rock salt InN by rVV10 -> unit-cell volume 107.1 Å³, number of atoms in the cell 8
chalcopyrite GaLiTe2 by PBE+D3(BJ) -> volume of the unit cell (Z = 4) 463.7 Å³
BeLiKF4 (No. 173) by r²SCAN0 -> volume of the conventional unit cell 184.5 Å³, number of atoms in the cell 14
Sc2PN (No. 123) by DFT (r2SCAN) -> unit cell volume 60.97 Å³, number of formula units Z 1
NiSn4 (Fmmm) by HSE12s -> volume of the conventional unit cell 467.5 Å³, number of atoms in the cell 20
Pt3Cu (P63/mmc) by WC -> volume of the conventional unit cell 115.1 Å³, number of atoms in the cell 8
W2Nb2S7Se (No. 6) by GFN1-xTB (tight binding) (remark: doubtful: this method may have relaxed the cell to another structure than the given one) -> cell volume V 201.3 Å³, number of formula units Z 1
PtMoSe4 (P2/m) by vdW-DF2 -> unit cell volume 150.5 Å³, number of atoms in the cell 6, volume per atom 25.09 Å³
zinc blende GaP (No. 216) by DFT (PBEsol) -> conventional cell volume 160.6 Å³, number of formula units Z 4
SnCdRb2Br6 (No. 123) by PET-OMat-S (machine-learned potential) -> unit cell volume 377.4 Å³, number of atoms in the cell 10, volume per atom 37.74 Å³
MgNaKGeO4 (No. 82) by hybrid DFT (HSE06) -> unit-cell volume 226.9 Å³, number of atoms in the cell 16
CsNa2Li3Bi2 (P3m1) by DFT (r2SCAN) -> cell volume 262.2 Å³, number of formula units Z 1, volume per atom 32.77 Å³
Cu5Ti (No. 216) by MACE-MPA-0 (machine-learned potential) -> unit-cell volume 310.7 Å³, number of formula units Z 4, volume per atom 12.95 Å³
Cu3NaO2 (No. 164) by MACE-MPA-0 (machine-learned potential) -> cell volume V 100.8 Å³, number of formula units Z 1
NbZnF6 (No. 2) by r²SCAN+U -> conventional cell volume (16 atoms) 211.8 Å³
KClO4 (No. 216) by DFT (PBE) -> volume of the unit cell (Z = 4) 846.0 Å³